DD-RSH-CAM gives an O vacancy ($\mathrm{V_{O}}$) in HfO$_{2}$ in Pca2$_{1}$ (4a site at (0.13, 0.43, 0.36)) a free-to-bound emission linewidth at 300 K (hole capture in charge state +1) of 0.65 eV. DFT (r2SCAN) predicts that Rh2HgGa in P42/mmc has a mass density of 12.89 g/cm³, a ⟨d$_{NN}$⟩ of 2.648 angstrom, a lattice constant a of 6.325 angstrom, a c-axis length of 6.134 angstrom and an avg. NN distance at the Rh site (12 neighbors) of 2.810 angstrom. DFT (r2SCAN) gives Cu$_{2}$PtAl in I-4m2 a formation energy per atom of -0.5 eV atom⁻¹. hybrid DFT (HSE06) gives Ge on As's site in As2Se3 in P-1 (site 2i at 0.06 0.13 0.16) (remark: further charges may be stable) an ε(0/-) − E$_{v}$ of 0.55 eV and an E$_{c}$ − ε(0/-) of 1.35 eV. DFT (r2SCAN) gives Ca$_{2}$VN$_{3}$ in Cmc2$_{1}$ a stiffness coefficient c$_{11}$ of 175 GPa, a stiffness coefficient c$_{12}$ of 99.9 GPa, a stiffness coefficient c$_{13}$ of 70.6 GPa, a stiffness coefficient c$_{22}$ of 180 GPa, a stiffness coefficient c$_{23}$ of 83.6 GPa and a stiffness coefficient c$_{33}$ of 137 GPa. r2SCAN+rVV10 gives C$_{16}$H$_{14}$O$_{10}$ in P-1 a number of electrons in occupied 2p states per C atom of 2.5, a centroid of the occupied C 2p PDOS (E$_{VBM}$ = 0) of -4.91 eV, a number of electrons in occupied 1s states per H atom of 0.5, a centroid of the occupied H 1s PDOS (E$_{VBM}$ = 0) of -6.53 eV, a number of electrons in occupied 2p states per O atom of 4.7 and a centroid of the occupied O 2p PDOS (E$_{VBM}$ = 0) of -4.11 eV. r2SCAN+U gives Ca2VO3 in Immm a √⟨u_a²⟩ of Ca at 298 K of 0.065 angstrom, a √⟨u_b²⟩ of Ca at 298 K of 0.066 angstrom, a u$_{rms}$ of Ca along c at 298 K of 0.068 angstrom, a √⟨u_a²⟩ of V at 298 K of 0.064 angstrom, a √⟨u_b²⟩ of V at 298 K of 0.071 angstrom and a u$_{rms}$ of V along c at 298 K of 0.062 angstrom. DFT (r2SCAN) predicts that Li3LuAs2 in P-3m1, #164 has a mean Bader effective charge Q$_{B}$ of Li of 0.85 e, a mean Bader effective charge Q$_{B}$ of Lu of 1.79 e and a mean Bader effective charge Q$_{B}$ of As of -2.17 e. r2SCAN+U gives Na2MnFeF7 in Imma an electron effective mass for density of states calculations of 20 m_e, an effective density of states in the conduction band at 300 K of 2.2e+21 per cm³, a separation between the lowest conduction band and the next one of the same spin of 0.00 eV, a ΔE from CBM to opposite-spin CBM of 2.36 eV, an effective mass (holes) of 4.0 m_e and a hole DOS effective mass of 4.5 m_e. DFT (r2SCAN) predicts that ZrCuAl$_{2}$ in P4/mmm has a partial DOS of Zr 4d states at E$_{F}$ per eV and Zr atom of 0.81, a partial DOS of Cu 3d states at E$_{F}$ per eV and Cu atom of 0.13 and a partial DOS of Al 3p states at E$_{F}$ per eV and Al atom of 0.18. hybrid DFT (HSE06) gives Pb2ThCl8 in Cm a calculated min. direct gap of 4.33 eV, a calculated E$_{g}$^SOC of 3.78 eV and a calculated smallest direct gap including spin–orbit coupling (SOC) of 3.83 eV. r2SCAN+U+rVV10 predicts that KSn$_{2}$VF$_{8}$ in P-1 has a number of electrons in occupied 3p states per K atom of 6.0, a centroid of the occupied K 3p PDOS (E$_{VBM}$ = 0) of -12.49 eV, a number of electrons in occupied 5s states per Sn atom of 1.7, a centroid of the occupied Sn 5s PDOS (E$_{VBM}$ = 0) of -4.16 eV, a number of electrons in occupied 5p states per Sn atom of 0.9 and a centroid of the occupied Sn 5p PDOS (E$_{VBM}$ = 0) of -4.53 eV. r2SCAN+rVV10 predicts that PtS(101) (P4$_{2}$/mmc) covered by Ni$_{3}$Si(100) (Pm-3m) (remark: this method failed a lab check: work of separation) has a work per unit area to separate the interface into two free surfaces of 3.12 J m⁻². DFT (r2SCAN) gives T-YTaO4 in I41/a (remark: elastically unstable) a stiffness coefficient c$_{11}$ of 259 GPa, a stiffness coefficient c$_{12}$ of 139 GPa, a stiffness coefficient c$_{13}$ of 68.3 GPa, a stiffness coefficient c$_{33}$ of 221 GPa, a stiffness coefficient c$_{44}$ of 32.4 GPa and a stiffness coefficient c$_{66}$ of -20.7 GPa. hybrid DFT (HSE06) predicts that a N dopant on a S site ($\mathrm{N_{S}}$) in BaS$_{3}$ in P-42$_{1}$m (Wyckoff 4e, x = 0.18, y = 0.68, z = 0.48) has an ε(+/0) − E$_{v}$ of 0.49 eV, an E$_{c}$ − ε(+/0) of 1.98 eV, an ε(0/-) − E$_{v}$ of 1.81 eV and an E$_{c}$ − ε(0/-) of 0.66 eV. DFT (r2SCAN) predicts that TaV$_{2}$Mo$_{3}$ in P4/mmm has a volume per atom of 15 Å³/atom.